GGA-PBEsol predicts that Ni2Cl5F3 [Cm, No. 8] (remark: not the ground state) has a unit cell volume of 422.1 Å³ and a number of formula units Z of 2.